Simulation summary

## LaCuCoP2 in I-4m2
r2SCAN results
remark: doubtful: it relaxed to a cell whose proportions differ from the given one's by over 8%
conventional cell volume: 163.8 Å³
number of formula units Z: 2

## Mg3HgSe2Te2 in R3m
HSE06 results
conventional cell volume (hexagonal axes): 728.9 Å³
number of atoms in the cell: 24

## C14 HfAl2 in P63/mmc
r2SCAN results
conventional cell volume (12 atoms): 205.0 Å³
volume per atom: 17.08 Å³

## Y3Ni8Ge8 in C2/m
r2SCAN results
conventional cell volume: 578.0 Å³
number of atoms in the cell: 38